Calculated properties

BrFSn (P2_12_12_1)
functional: r2SCAN, of the electrons alone, at long wavelengths
birefringence: 0.116
refractive index: 2.005

Co4InPb3Sn4 (Amm2)
functional: r2SCAN
mean distance from Pb to its 4 nearest neighbours: 2.803 Å

Ag3AuZn4 (I4/mmm)
functional: r2SCAN
states at the Fermi level per eV per atom of its element (Ag 4d): 0.033
states at the Fermi level per eV per atom of its element (Au 5d): 0.051
states at the Fermi level per eV per atom of its element (Zn 3d): 0.004

Co2MoPt, (100)-oriented slab, about 7 Å thick, with Ni for the outermost Co
functional: PBEsol
density of states within about 0.2 eV of the Fermi level: 1.132 states/eV per atom
spin polarisation near the Fermi level: -10.99 %
largest spin moment on one atom: 0.872 μB

CsGaS3 (P2_1/c), at 300 K
functional: r2SCAN+rVV10
lattice thermal conductivity within one 100 nm grain (a): 0.40 W/(m K)
lattice thermal conductivity within one 100 nm grain (b): 0.40 W/(m K)
lattice thermal conductivity within one 100 nm grain (c): 0.76 W/(m K)

CuF2LiNaO (I4/mmm)
functional: r2SCAN
computed least direct gap: 1.20 eV

As3CrMo (C2/m)
functional: r2SCAN
mean Bader basin volume (Mo): 14.7 Å³
mean Bader basin volume (Cr): 10.7 Å³
mean Bader basin volume (As): 20.0 Å³

Ag6Cu6S12Sb4Se (I-43m)
functional: r2SCAN
magnetisation: 0.038 T
spin polarisation at Fermi level: -80 %

Cl6LiPbPu (P-31c)
functional: r2SCAN+rVV10
distance to the next valence band of its spin: 0.00 eV
distance to the valence top of the other spin: 1.69 eV

LaPdTe (P-6m2)
functional: HSE06
computed band gap: 0.00 eV

C2NdPa (P2/m)
functional: HSE06
density: 9.27 g/cm³
energy above competing phases: 1 meV/atom

LaCu3Pd4O12 (Im-3)
functional: r2SCAN+U
computed band gap: 0.00 eV